- WSi₂C₃ (space group Cmc2₁): r²SCAN volume of the conventional unit cell (24 atoms) 262.9 Å³, volume per atom 10.96 Å³